Calculated properties

Calculations on gallium telluride (GaTe) [#166] with r²SCAN+rVV10 yield a layer electron affinity of 3.71 eV, a layer thickness between outermost nuclei of 4.91 Å, a layer strain when freed of 0.0 %, a layer spacing in the crystal of 8.42 Å and a shortest contact between layers of 4.23 Å. With r²SCAN+rVV10, we obtain for K2Ti(OH)6 [R-3] a layer electron affinity of 1.49 eV, a layer thickness between outermost nuclei of 3.71 Å, a layer strain when freed of -1.2 %, a layer spacing in the crystal of 4.70 Å and a shortest contact between layers of 1.98 Å.